Calculations on Mn5O8 (space group C2/m) with r2SCAN+U yield a second-order elastic constant C11 of 253 GPa, a second-order elastic constant C12 of 82.1 GPa, a second-order elastic constant C13 of 118 GPa, a second-order elastic constant C22 of 312 GPa, a second-order elastic constant C23 of 105 GPa and a second-order elastic constant C33 of 264 GPa.